Calculations on Nb10CuRh in C2/m with r2SCAN+SOC yield a density of states within about 0.4 eV of the Fermi level of 0.928 states/eV per atom.
With r2SCAN + spin-orbit coupling, we obtain for WFe3 in P4/mmm a magnetic anisotropy constant of -4.27 MJ/m³, a magnetic anisotropy energy of -0.45 meV per magnetic atom and a spin magnetisation of 1.55 T.
Calculations on Nb on Th's site in K3NaTh2O6 in C2/c (site 4e at 0 0.25 0.25) with r2SCAN with HSE06 band edges yield a unpaired electrons (charge +1) of 0.00, a unpaired electrons (charge 0) of 1 and a unpaired electrons (charge -1) of 2.
With DFT-r2SCAN, we obtain for NaBiSn2O6 in R3 a computed smallest direct gap of 3.381 eV.
With r2SCAN+rVV10, we obtain for a-Hf0.55Zr0.29Si0.16Ox (remark: a learned potential made the glass; this method failed its lab check; its conductivities tend to be low) a Allen-Feldman thermal conductivity (600 K) of 0.979 W/(m K).
Calculations on RbNaZn2Sb2 in P-3m1 with r2SCAN+rVV10 yield a bulk over shear modulus of 1.38, a longitudinal sound speed of 3.59 km/s, a transverse sound speed of 2.18 km/s, a mean sound speed of 2.41 km/s, a Debye temperature of 234 K and a minimum lattice thermal conductivity of 0.47 W/(m K).
With r2SCAN+rVV10, we obtain for the HgCdTe2(001) [zincblende (100)]/InGaSb2(001) [zincblende (100)] interface, fit 2 (remark: not checked against measurements) a valence offset (film less substrate) of -0.32 eV and a conduction offset (film less substrate) of -0.13 eV.
Calculations on CsLiGeP2 in C2/m with r2SCAN+rVV10 yield a mean Bader basin volume (Cs) of 38.3 Å³, a mean Bader basin volume (Li) of 3.4 Å³, a mean Bader basin volume (Ge) of 17.5 Å³ and a mean Bader basin volume (P) of 33.4 Å³.
With r2SCAN+D4, we obtain for ulexite (NaCaB5O6(OH)6·5H2O) an elastic constant C33 of 68.9 GPa, an elastic constant C44 of 19.0 GPa and an elastic constant C66 of 13.6 GPa.
Calculations on Ba6AsSe2Br3 in C2/m with r2SCAN+rVV10 yield a volume of 36.1 Å³/atom.
With OFR2, we obtain for the (100) face of Ti2VPd8 in C2/m (13.1 Å film) (remark: doubtful: it includes the strain energy of another functional's geometry) a surface energy of 2.19 J/m2.
With r2SCAN+rVV10, we obtain for Zn2SnO4(100) [spinel (110)]/AlSb(110) a work of separation of 1.75 J/m², a shortest distance across of 1.74 Å and an interface dipole of 0.292 eV.
Calculations on Ga5N2P2Sb in I-4m2 with DFT-PBEsol yield a volume of 17.6 Å³/atom.
With r2SCAN + spin-orbit coupling, we obtain for valence-band holes in lanthanum fluoride selenide in P63/mmc a Seebeck coefficient at 600 K (doping 1e+18 per cm³) of 619 μV/K, a Seebeck coefficient at 600 K (doping 1e+19 per cm³) of 422 μV/K, a Seebeck coefficient at 600 K (doping 1e+20 per cm³) of 232 μV/K and a Seebeck coefficient at 600 K (doping 1e+21 per cm³) of 85 μV/K.
Calculations on BaSO4 in Pnma with DFT-r2SCAN yield a net moment of 0.00 μB/atom.
With DFT-PBEsol, we obtain for rhodium monoarsenide in Pnma a shear modulus of 69 GPa and a Young's modulus of 184 GPa.
With r2SCAN+rVV10, we obtain for CdCN2(01-12)/Ca2GeO4(100) a work of separation of 0.92 J/m², a shortest distance across of 2.45 Å and an interface dipole of 2.12 eV.
With DFT-r2SCAN, we obtain for Li2UNb3N6 in C2/m a computed band gap of 0.00 eV.
Calculations on alpha-silver neptunyl(V) selenite with r2SCAN shifted to the HSE06 gap yield a refractive index at 589 nm (at 13° from a) of 1.89, a refractive index at 589 nm (along b) of 1.93 and a refractive index at 589 nm (at 28° from c) of 2.02.
With r2SCAN+U, we obtain for TiNbO4 in Pc a volume of 11.4 Å³/atom.
Calculations on Cr2InTaO6 in R3 with DFT-HSE06 (remark: doubtful: differences from other cells or methods may come from unequal k-meshes, smearings or other settings) yield a largest spin moment on one atom of 3.853 μB.
Calculations on SrGaTaO5 in C2/c with DFT-r2SCAN yield a mean electron mass of 0.86 m_e.
Calculations on the (110) surface of W3Mo in P4/mmm (ending in half a plane of WMo over 2 W) with DFT-r2SCAN yield an outer atoms move out from slab middle (Mo) of -0.24 Å and an outer atoms move out from slab middle (W) of -0.25 Å.
With r2SCAN+rVV10, we obtain for MgInPuCl6 in P-31c a nearest neighbours (Mg–Cl) of 2.51 Å, a nearest neighbours (Pu–Cl) of 2.73 Å and a nearest neighbours (In–Cl) of 3.13 Å.